Calculated properties

Compound & Space group & System & Method & Remark & Result \\
\hline
BaZn$_{2}$ & C2/m & - & r2SCAN & - & ρ × λ (worst axis) 48.1 ×10⁻¹⁶ Ω m² \\
melt-quenched amorphous TiO$_{2}$ & - & holes trapped by the film itself & HSE06 & this method missed its lab check; a learned potential made the glass & standard deviation of the vertical +1 → 0 trap level above the valence band edge, taken over sites 0.14 eV \\
Ba$_{3}$Al$_{2}$N$_{4}$ & Pnna & - & r2SCAN & - & Ba rms displacement from equilibrium along a, ⟨u_a²⟩^(1/2), at 298 K 0.097 angstrom; rms displacement of Ba along the b axis at 298 K 0.106 angstrom; rms thermal displacement of Ba atoms parallel to c at 298 K 0.098 angstrom; Al rms displacement from equilibrium along a, ⟨u_a²⟩^(1/2), at 298 K 0.079 angstrom; rms displacement of Al along the b axis at 298 K 0.071 angstrom; rms thermal displacement of Al atoms parallel to c at 298 K 0.079 angstrom \\
SrCaPd$_{2}$Al$_{4}$ & Amm2 & - & r2SCAN & - & K$_{0}$ 57 GPa \\
NaFeS$_{2}$ & C2/m & - & r2SCAN & - & T$_{N}$ 425 K; T$_{MF}$ 2090 K; paramagnetic Curie–Weiss temperature -2460 K; magnon bandwidth W 248 meV; maximum magnon velocity 100 km s⁻¹; velocity of the slowest spin waves 12 km s⁻¹ \\
Rb$_{3}$Na$_{4}$Au$_{4}$ & Immm & - & r2SCAN & - & absorption cross section per unit volume of a small sphere in water from 400 to 700 nm 36 μm²/μm³; absorption cross section per unit volume of a small sphere in water from 700 to 1350 nm 17 μm²/μm³ \\
In3AsTe3 & Cm & - & r2SCAN+rVV10 & - & mean Bader charge on indium atoms 0.80 e; mean Bader charge on arsenic atoms -0.81 e; mean Bader charge on tellurium atoms -0.53 e \\
WMo$_{3}$S$_{6}$Te$_{2}$ & P3m1 & biaxially strained by +2.4% in the (0001) plane & rVV10 & - & frequency of the lowest Γ-point optical mode (negative values denote imaginary frequencies) 15.92 cm^-1 \\
Sc$_{4}$CuZn$_{2}$Al & R$\bar{3}$m & - & r2SCAN & metallic, and in good metals electrons carry most of the heat & B/G 1.77; longitudinal sound velocity 5.72 km s⁻¹; v$_{t}$ 3.25 km s⁻¹; average sound speed v$_{avg}$ 3.61 km s⁻¹; T$_{Debye}$ 408 K; minimum lattice thermal conductivity 0.98 W m⁻¹ K⁻¹ \\
CdSnGeBr$_{6}$ & P$\bar{3}$1c & - & r2SCAN+rVV10 & - & Cd–Br nearest-neighbor distance 2.77 angstrom; Ge–Br nearest-neighbor distance 2.79 angstrom; Sn–Br nearest-neighbor distance 2.97 angstrom \\
Sn$_{3}$Te$_{2}$Se & Cm & - & r2SCAN+rVV10 & - & crystallographic density D$_{x}$ 6.32 g/cm^3; formation energy with respect to competing phases 18 meV/atom; cohesion energy 3.35 eV/atom \\
PuRu3C & Pm-3m & - & r2SCAN & - & C 2p PDOS per atom integrated over occupied states 3.1; E$_{F}$-referenced center of mass of the occupied C 2p partial DOS -5.66 eV \\
Sb(0001) on BN(0001) (layered boron nitride structure) & - & - & r2SCAN+rVV10 & - & interfacial separation 3.72 angstrom \\
gadolinium aluminate (100)/germanium monosulfide (001) junction & - & - & r2SCAN+rVV10 with HSE06 band edges & 4f levels left out & valence band step from GeS to GdAlO$_{3}$ -2.62 eV; conduction band step from GeS to GdAlO$_{3}$ 2.53 eV \\
C13H15ClN2O4 & P-1 & - & r2SCAN+rVV10 & - & zz component of the Cl electric-field-gradient tensor in its principal axis system 35.3 ×10²¹ V/m²; η$_{Q}$(Cl) 0.01; magnitude of C$_{Q}$(Cl) 69.7 MHz; highest zero-field quadrupole resonance frequency of the Cl nuclei 34.8 MHz \\
Fe$_{3}$Pb$_{4}$ & C2/m & - & r2SCAN & - & near-Fermi-level density of states (DOS, window half-width ≈ 0.4 eV) 0.572 states/eV per atom; largest atomic spin magnetic moment 2.945 μB \\